DFT results

formula	symmetry	system	theory	result
RbPb(CO3)F	P-6m2	wavelength: 1064	at 1064 nm, r2SCAN carried to HSE06's gap by Miller's rule	max. d_eff (phase-matched, λ = 1064 nm) 5.42 pm/V; phase-matched second-harmonic figure of merit d_eff²/n³ at a fundamental wavelength of 1064 nm 5.51 pm²/V²; powder SHG coefficient at 1064 nm 4.52 pm/V; maximum SHG coefficient d for parallel pump and harmonic polarizations at 1064 nm 6.54 pm/V
Rb2LiScF6	Fm-3m	-	r2SCAN	centroid of the occupied Rb p-projected density of states -6.35 eV; offset of the lower fluorine p-band edge above the upper rubidium p-band edge 3.82 eV
TlSn2IrS6	R-3	-	r2SCAN+rVV10	D_calc 5.32 g cm⁻³; E_hull (compound itself excluded from the hull) -42 meV/atom; cohesive energy E_c 4.11 eV per atom
Cs3Mn2GeCl9	R3m	-	r2SCAN+rVV10	smallest splitting between the lowest and next conduction bands near the conduction band minimum 0.12 eV; minimum VB1–VB2 splitting over states near the VBM 0.23 eV; energy separation between the CBM and the opposite-spin conduction band edge 0.00 eV; energy separation between the VBM and the opposite-spin valence band edge 0.00 eV
TiMg(110) slab	Pm-3m	7.1 Å thin film	PBEsol	mean distance to the closest neighbouring atom 2.791 Å; slab thickness d between the centres of the outermost atoms 5.135 Å; shortest interatomic distance d_min 2.678 Å
InGa2Se3	Cm	two-dimensional crystal, 2L	PET-OMat-S+D3(BJ) (machine-learned potential)	cleavage energy 0.31 J m⁻²
Li7Co3O10	P-1	-	r2SCAN+U	calculated band-gap energy 1.08 eV
AuGaSe2	Ibam	-	r2SCAN+rVV10	volume per atom 24.0 Å^3/atom
SrN2	I4/mmm	-	PBE	D_calc 4.13 g cm⁻³; E_hull (compound itself excluded from the hull) 9 meV/atom; cohesive energy E_c 4.53 eV per atom; electronic density of states at the Fermi level N(E_F) 0.51 per eV per atom
NaNbS2	P6_3/mmc	biaxial ε_∥ = +3%, (11-20) plane	AM05	calculated band-gap energy 0.53 eV
Gd3AuO4F2	P-1	-	r2SCAN	D_calc 8.45 g cm⁻³; cohesive energy E_c 6.16 eV per atom
Cu3MnSe4	P-43m	-	r2SCAN+rVV10	largest atomic magnetic moment 3.14 μ_B; saturation magnetization 0.14 T; magnitude of the spin polarization at the Fermi level 98 %; min(E_non-FM) − E_FM 17.1 meV per magnetic atom
YLF (LiYF4)	-	-	r2SCAN+rVV10	electron effective mass 10.63 m_0
1T-PdSe2	-	-	PBEsol with the coupling to phonons	Sommerfeld coefficient 4.39 mJ/(mol K²)
MoCrCoP3	P6_3mc	-	r2SCAN	total magnetic moment per atom 0.00 μB per atom
KAg4F4	Cmmm	spin-restricted	r2SCAN	D_calc 6.39 g cm⁻³; cohesive energy E_c 3.21 eV per atom; electronic density of states at the Fermi level N(E_F) 0.076 per eV per atom